Simulation summary

SrTlInGa2 (space group I-4m2, tetragonal) | r2SCAN | crystal density: 7.12 g cm⁻³ | energy relative to competing phases: 66 meV atom⁻¹ | E_coh: 2.75 eV/atom | density of states at the Fermi level: 0.16 per eV per atom